DFT results

Formula & Symmetry & Case & Theory & Result \\
\hline
TiFeNi2 & P4/mmm & kelvin: 600 & PBEsol+DMFT at 600 K, paramagnetic & paramagnet's gap by DMFT 0.0 eV \\
Ni4PtAu & P4/mmm & double counting: fixed, kelvin: 600 & PBEsol+DMFT at 600 K with a fixed double counting, paramagnetic & paramagnet's gap by DMFT 0.0 eV; mass enhancement by DMFT 2.0; electronic heat capacity coefficient γ by DMFT, per formula unit 64.5 mJ/(mol K²); paramagnet's largest lasting local moment along one axis by DMFT 0.4 μB; largest instantaneous local moment along one axis by DMFT 1.05 μB \\